Simulation summary

formula, symmetry, theory, result
Ge3La2S6, R3m, rVV10, unit cell volume (hexagonal axes) 840.0 Å³; number of atoms in the cell 33
trigonal GeSi₃O₈, P312, r²SCAN, unit cell volume 387.7 Å³; number of atoms in the cell 24
A15 Mo₃Ge, Pm3̄n, r²SCAN, volume of the conventional unit cell 120.2 Å³; number of formula units Z 2
tetragonal PdLaSb₂, P4/nmm, rev-vdW-DF2, volume of the unit cell 204.1 Å³; number of formula units Z 2; volume per atom 25.51 Å³
tetragonal AlGaP₂, P4̄m2, B3LYP, cell volume V 84.28 Å³; number of atoms in the cell 4
tetragonal AlAgCa₂Te₄, I4̄2m, PET-OMAD-S (machine-learned potential), unit cell volume 578.2 Å³; number of formula units Z 2
ZnInAsSe, R3m, r²SCAN, unit cell volume (hexagonal axes) 310.1 Å³; number of atoms in the cell 12; volume per atom 25.84 Å³
Au2SrSnO4, P-3m1, MACE-MPA-0 (machine-learned potential), unit cell volume (Z = 1) 142.0 Å³
orthorhombic BaSiSeS₂, Pnma, r²SCAN, volume of the conventional unit cell 511.6 Å³; number of formula units Z 4; volume per atom 25.58 Å³
Hf3NbC2Si2, P3m1, r²SCAN, unit cell volume 119.9 Å³; number of formula units Z 1
tetragonal Ga₂CaI₆, P4₂/m, r²SCAN+rVV10, unit cell volume (Z = 2) 768.6 Å³
ZrNiZnAl, P-6m2, SevenNet-0 (machine-learned potential), unit cell volume 126.1 Å³; number of formula units Z 2
L12 Cu₃Pd, Pm3̄m, EAM (force field), unit cell volume (Z = 1) 50.67 Å³; volume per atom 12.67 Å³
Ru6CoNi3, P4mm, PET-OMat-S (machine-learned potential), cell volume (10 atoms) 126.4 Å³
rhombohedral ZnNi₂As₂, R3m, r²SCAN+rVV10, conventional cell volume (hexagonal axes) 431.1 Å³; number of atoms in the cell 30; volume per atom 14.37 Å³
cubic PdAsS, P2₁3, r²SCAN, cell volume V 215.0 Å³; number of formula units Z 4
hexagonal Ru₂BaSi₂, P6₂22, r²SCAN, unit cell volume (15 atoms) 304.1 Å³
trigonal Pd₂Ni₇, P3̄1m, GGA-PBEsol, unit cell volume 103.1 Å³; number of atoms in the cell 9
rhombohedral HgRb₄Cl₆, R3̄c, r²SCAN+rVV10, unit cell volume (hexagonal axes) 2048 Å³; number of atoms in the cell 66
orthorhombic HgLi₄P₂, Immm, r²SCAN+rVV10, unit cell volume 296.1 Å³; number of atoms in the cell 14; volume per atom 21.15 Å³
MgAg2SnSSe3, Cm, MACE-MPA-0 (machine-learned potential), unit-cell volume 437.7 Å³; number of atoms in the cell 16
SnS, Cmc21, rev-vdW-DF2, unit cell volume (8 atoms) 196.1 Å³
monoclinic Lu₄I₅Cl₇, C2, r²SCAN+rVV10, unit cell volume 1418 Å³; number of atoms in the cell 32; volume per atom 44.30 Å³
orthorhombic Ga₃Ir₂Eu, Cmcm, PBE+U, unit cell volume 457.7 Å³; number of formula units Z 4; volume per atom 19.07 Å³
rutile-type ZrO₂, P4₂/mnm, r²SCAN+rVV10, cell volume (Z = 2) 76.74 Å³
monoclinic SnK₄GeSe₂Te₂, Pm, GGA-PBEsol, cell volume V 366.2 Å³; number of formula units Z 1
orthorhombic TiTaSi₂, Cmmm, PET-MAD-S 1.6 (machine-learned potential), unit cell volume (Z = 2) 121.2 Å³
orthorhombic Al₅Ag₃, Fmm2, PET-OMAD-S (machine-learned potential), cell volume V (32 atoms) 516.9 Å³
rhombohedral CrNdOS, R3̄m, r²SCANh, unit cell volume (hexagonal axes) 428.2 Å³; number of atoms in the cell 24
AgF, I4/mmm, rev-vdW-DF2, unit-cell volume 124.5 Å³; number of atoms in the cell 8
AgCuMgSiSe4, I-4, GGA-PBEsol, cell volume 368.5 Å³; number of formula units Z 2
orthorhombic SnSr₃H₂, Cmcm, r²SCAN+rVV10, cell volume (24 atoms) 639.8 Å³; volume per atom 26.66 Å³